CePt4B in No. 191 | DFT-r2SCAN | net moment 0.95 μB/formula unit
CdZnTeSe in No. 160 | DFT-r2SCAN | magnetic moment per formula unit 0.00 μB